Simulation summary

Q: What does PET-OMAD-S (machine-learned potential) give for CsCl-type LiAu [Pm3̄m]?
A: The unit cell volume (2 atoms) is 28.60 Å³.